First-principles data

HgIn2Te2 (space group P21/m) by r2SCAN+rVV10 → intraband plasma frequency 4.28 eV, r.m.s. Fermi speed 7.86 ×10⁵ m/s, ρ$_0$ × λ 22.3 ×10⁻¹⁶ Ω m², minimum plasma frequency 3.96 eV, highest plasma frequency ω$_p$ in any direction 4.72 eV, ρλ product along the best axis 18.8 ×10⁻¹⁶ Ω m²
Pu$_2$CuSrN$_4$ (space group Cmcm, #63) by DFT (r2SCAN) → intraband plasma frequency 1.28 eV, r.m.s. Fermi speed 1.38 ×10⁵ m/s, ρ$_0$ × λ 46.1 ×10⁻¹⁶ Ω m², minimum plasma frequency 1.14 eV, highest plasma frequency ω$_p$ in any direction 1.38 eV, ρλ product along the best axis 39.0 ×10⁻¹⁶ Ω m²
Pd4SiP (space group Pnma) by DFT (r2SCAN) → intraband plasma frequency 3.25 eV, r.m.s. Fermi speed 3.97 ×10⁵ m/s, ρ$_0$ × λ 21.2 ×10⁻¹⁶ Ω m², minimum plasma frequency 2.91 eV, highest plasma frequency ω$_p$ in any direction 3.54 eV, ρλ product along the best axis 17.3 ×10⁻¹⁶ Ω m²
V$_3$Ti$_4$ (space group P2$_1$/m, #11) by DFT (r2SCAN) → intraband plasma frequency 2.30 eV, r.m.s. Fermi speed 1.95 ×10⁵ m/s, ρ$_0$ × λ 20.1 ×10⁻¹⁶ Ω m², minimum plasma frequency 2.10 eV, highest plasma frequency ω$_p$ in any direction 2.56 eV, ρλ product along the best axis 17.9 ×10⁻¹⁶ Ω m²
La$_6$CaTe$_8$ (space group Fm-3m, #225) by r2SCAN+rVV10 → intraband plasma frequency 3.50 eV, r.m.s. Fermi speed 6.88 ×10⁵ m/s, ρ$_0$ × λ 28.3 ×10⁻¹⁶ Ω m²
NbTi$_4$S$_8$ (space group R-3m, #166) by DFT (r2SCAN) → intraband plasma frequency 3.02 eV, r.m.s. Fermi speed 3.59 ×10⁵ m/s, ρ$_0$ × λ 22.1 ×10⁻¹⁶ Ω m², minimum plasma frequency 3.01 eV, highest plasma frequency ω$_p$ in any direction 3.02 eV, ρλ product along the best axis 21.2 ×10⁻¹⁶ Ω m²
Tl$_2$AcO (space group P4/nmm, #129) by r2SCAN+rVV10 → intraband plasma frequency 4.96 eV, r.m.s. Fermi speed 9.07 ×10⁵ m/s, ρ$_0$ × λ 20.4 ×10⁻¹⁶ Ω m², minimum plasma frequency 0.64 eV, highest plasma frequency ω$_p$ in any direction 6.06 eV, ρλ product along the best axis 13.7 ×10⁻¹⁶ Ω m²
FeCeBa$_2$O$_6$ (space group Fm-3m, #225) by r2SCAN+U → intraband plasma frequency 2.15 eV, r.m.s. Fermi speed 3.47 ×10⁵ m/s, ρ$_0$ × λ 37.9 ×10⁻¹⁶ Ω m², current spin polarization 100 %